{"compound": "TaIr", "space_group": "Pmma", "method": "r2SCAN", "remark": "metallic, and in good metals electrons carry most of the heat", "longitudinal sound speed [km/s]": 4.62, "transverse sound speed [km/s]": 2.19, "mean sound speed [km/s]": 2.46, "Debye temperature [K]": 291, "minimum lattice thermal conductivity [W/(m K)]": 0.79}